| compound | space group | system | theory | refractive index at 589 nm with excitons |
|---|---|---|---|---|
| cubic Rb2PdH6 | Fm-3m | [110] axis strained uniaxially by -1.6% | HSE06+BSE | 1.973 |
| monoclinic BiAlO3 | Cm | - | HSE06+BSE | 2.397 |
| monoclinic Zn2As2O7 (zinc pyroarsenate) | C2/m | lattice fixed to that of Mn2As2O7 | G0W0+BSE | 1.869 |
| tetragonal BeS (beryllium sulphide) | P4/nmm | - | HSE06+BSE | 2.350 |
| cubic Ag2NaIrH6 | Fm-3m | - | G0W0+BSE | 2.345 |